According to r²SCAN, tetragonal PdLaAsO (P4/nmm, No. 129) (remark: metallic, and in good metals electrons carry most of the heat) has a bulk-to-shear modulus ratio of 2.29, a longitudinal acoustic velocity of 4.38 km/s, a transverse sound velocity of 2.30 km/s, an average sound speed v_avg of 2.58 km/s, a Debye temperature θ_D of 289 K and a minimum lattice thermal conductivity of 0.71 W/m-K.
At the r2SCAN and r2SCAN+rVV10 level, tetragonal CdMgSe2 (P-4m2, No. 115) shows an electronic dielectric constant of 5.18, a phonon contribution to the static permittivity of 2.83, an optical index n of 2.28, a n_max − n_min of 0.012, an optical reflectivity at photon energies below E_g of 0.152 and an α_e of 15.1 Å³ per formula unit.